Calculated properties

Zn2Ti3Si (space group P4/mmm, no. 123)
functional: DFT-r2SCAN
unit cell volume: 89.00 Å³
number of atoms in the cell: 6

Re2PbO6 (space group P-31m, no. 162)
functional: SevenNet-l3i5 (machine-learned potential)
cell volume V (9 atoms): 132.4 Å³

Mg2ZrO4 (space group Imma)
functional: DFT-PBEsol
volume of the unit cell (28 atoms): 330.0 Å³
volume per atom: 11.78 Å³

TaNbLi2O6 (space group R3, no. 146)
functional: MACE-MPA-0 (machine-learned potential)
conventional cell volume (hexagonal axes): 350.7 Å³
number of formula units Z: 3
volume per atom: 11.69 Å³